First-principles data

1. ordered In0.75Ga1.25O3 in Ia-3d: r²SCAN nearest neighbours (Ga–O) 1.83 Å, nearest neighbours (In–O) 2.28 Å
2. TiPd3Sn in Cmcm: r²SCAN nearest neighbours (Ti–Pd) 2.65 Å, nearest neighbours (Pd–Sn) 2.69 Å
3. LiAcPuTe3 in P21/m: r²SCAN+rVV10 nearest neighbours (Li–Te) 2.75 Å, nearest neighbours (Pu–Te) 3.15 Å, nearest neighbours (Ac–Te) 3.33 Å
4. CuCr2S4 in Pnma: r²SCAN nearest neighbours (Cu–S) 2.18 Å, nearest neighbours (Cr–S) 2.34 Å
5. Tl2PdI2Br2 in Pmm2: r²SCAN+rVV10 nearest neighbours (Pd–Br) 2.49 Å, nearest neighbours (Pd–I) 2.60 Å, nearest neighbours (Tl–Br) 3.36 Å
6. Cu8P in I4/mmm: r²SCAN nearest neighbours (Cu–Cu) 2.52 Å, nearest neighbours (Cu–P) 2.53 Å
7. Mg6ZrSn in Amm2: r²SCAN nearest neighbours (Mg–Mg) 2.97 Å, nearest neighbours (Zr–Sn) 3.07 Å
8. Sr2LaRuO6 in C2/m: r²SCAN nearest neighbours (Ru–O) 1.96 Å, nearest neighbours (La–O) 2.35 Å, nearest neighbours (Sr–O) 2.55 Å